Computed values

ZnNi2O4 in I41/amd / r²SCAN+U / local magnetic moment on Ni: 0.99 μB
PtMn4 in I4/m / PET-OMat-S (machine-learned potential) (remark: not the ground state) / volume per atom: 12.8 Å³ per atom
FeNi4Rh in Amm2 / r²SCAN / magnetic polarization J: 1.16 T / spin polarization P at the Fermi energy: -63 %
PdAu2Zn2 in R-3m, 1.5 GPa / MS0 / volume per atom: 14.9 Å³ per atom
AsSeS in C2/m, electrons / HSE06 + SOC / Seebeck coefficient at 600 K and a carrier concentration of 1e+18 cm⁻³: -504 μV K⁻¹ / Seebeck coefficient at 600 K and a carrier concentration of 1e+19 cm⁻³: -318 μV K⁻¹ / Seebeck coefficient at 600 K and a carrier concentration of 1e+20 cm⁻³: -145 μV K⁻¹ / Seebeck coefficient at 600 K and a carrier concentration of 1e+21 cm⁻³: -53 μV K⁻¹
Hf3TiC2As2 in P3m1 / r²SCAN / spectral reflectance R(λ) at 450 nm: 40 % / spectral reflectance R(λ) at 550 nm: 41 % / spectral reflectance R(λ) at 633 nm: 42 % / spectral reflectance R(λ) at 650 nm: 43 %
C7H15BrN2O in P21 / r²SCAN+rVV10 shifted to the HSE06 gap / direct-transition absorption onset at α = 1 × 10⁴ cm⁻¹: 6.25 eV / calculated excess of the optical onset over the energy gap: 0.07 eV / direct-transition absorption onset at α = 10 × 10⁴ cm⁻¹: 6.36 eV / α_direct at λ = 589 nm: 0.00 per μm / ideal solar conversion efficiency of a 0.5 micron thick PV cell without phonon-assisted absorption: 0.0 %
Ca2Rh3CuGe4 in P-4m2 / r²SCAN / real part of the relative permittivity at 633 nm: -10 / imaginary part of the dielectric function at 633 nm: 8.0
GeSb2Te4 in R3m, N on Te's site, site 3a at 0 0 0.11, in the growth that favours it most / r²SCAN+rVV10 with HSE06 band edges / energy of defect formation with the Fermi level at the gap centre: 2.27 eV
NdCoGe3 in I4mm / r²SCAN / V_zz at the Co nucleus: -2.68 ×10²¹ V/m² / quadrupole asymmetry parameter for cobalt: 0.00 / modulus of the cobalt nuclear quadrupole coupling e²Qq/h: 27.2 MHz / Co NQR frequency ν_NQR (highest line): 5.83 MHz
RbNi4As3 in P4/mmm / r²SCAN / calculated band gap E_g: 0.00 eV
Cu2InBS4 in I-4 / r²SCAN shifted to the HSE06 gap / RI (long-wavelength limit): 2.64 / high-frequency dielectric constant: 6.96 / refractive index n (λ = 589 nm): 2.86 / long-wavelength birefringence: 0.015 / Δn(589 nm): 0.026 / direct-transition absorption onset at α = 1 × 10⁴ cm⁻¹: 2.47 eV